YAl3C3 (space group R3m) by DFT-r2SCAN => net moment 0.00 μB/formula unit
Zr3SiO8 (space group No. 121) by r2SCAN+rVV10 => net moment 0.00 μB/formula unit
TlSi2BTe6 (space group No. 1) by r2SCAN+rVV10 => net moment 0.00 μB/formula unit
BiAgLi2O4 (space group No. 15) by DFT-r2SCAN => net moment 0.00 μB/formula unit
Mo3Hf2Si (space group No. 194) by DFT-r2SCAN => net moment 0.00 μB/formula unit
CeSc3(BO3)4 (space group R32) by DFT-r2SCAN => net moment 1.0 μB/formula unit
Fe2O5As (space group No. 58) by r2SCAN+U => net moment 0.00 μB/formula unit
AgTbS2 (space group No. 166) by DFT-r2SCAN (remark: another spin order may be lower) => net moment 6.0 μB/formula unit
Ru3VB4 (space group No. 176) by DFT-PBE => net moment 0.00 μB/formula unit
AcPbN (space group No. 12) by r2SCAN+rVV10 => net moment 0.00 μB/formula unit
SnRa2O4 (space group No. 139) by DFT-HSE06 => net moment 0.00 μB/formula unit
MnBi (space group P63/mmc) by DFT-PBE => net moment 3.46 μB/formula unit
Mn3Ga (space group Pm-3m) by DFT (LDA) (remark: other calculations of this phase find no net moment) => net moment 3.95 μB/formula unit
HgCu3Te2 (space group No. 12) by r2SCAN+rVV10 => net moment 0.00 μB/formula unit
Zr2FeNaF11 (space group No. 12) by DFT-r2SCAN => net moment 0.00 μB/formula unit
Mn2OF3 (space group No. 12) by r2SCAN+U => net moment 7.00 μB/formula unit
FeMoWB2 (space group No. 44) by DFT-r2SCAN => net moment 0.00 μB/formula unit
HfBi5Ag18Se18 (space group No. 1) by r2SCAN+rVV10 => net moment 0.00 μB/formula unit
InMg6NaO8 (space group No. 225) by r2SCANh => net moment 0.00 μB/formula unit
Co2VTiAs2 (space group No. 115) by r2SCAN+rVV10 => net moment 1.00 μB/formula unit
Mn3YCa2O7 (space group No. 47) by PBE+U (remark: another spin order may be lower) => net moment 13.0 μB/formula unit
HgBe4S5 (space group I-4) by r2SCAN+rVV10 => net moment 0.00 μB/formula unit
NbIn2S2 (space group No. 160) by DFT-r2SCAN => net moment 0.00 μB/formula unit
AgRu (space group No. 156) by DFT (LDA) => net moment 0.00 μB/formula unit
Li2BiO2(IO3) (space group Pnnm) by r2SCAN+rVV10 => net moment 0.00 μB/formula unit
Hf5TiCr2N8 (space group I4/mmm) by DFT-PBEsol (remark: doubtful: a reported test of magnetic order or of stability may not show what is said of it; another spin order may be lower) => net moment 5.18 μB/formula unit
WTa6Ti (space group No. 123) by r2SCAN+rVV10 => net moment 0.00 μB/formula unit
MgPbCaCl6 (space group No. 174) by r2SCAN+rVV10 => net moment 0.00 μB/formula unit
Mo2Si (space group No. 140) by DFT-r2SCAN => net moment 0.00 μB/formula unit
SrRa2I6 (space group No. 164) by r2SCAN+rVV10 => net moment 0.00 μB/formula unit
BiTlSBr2 (space group No. 11) by rev-vdW-DF2 => net moment 0.00 μB/formula unit
Gd3Rb2TlS6 (space group C2/m) by DFT-r2SCAN (remark: another spin order may be lower) => net moment 21.0 μB/formula unit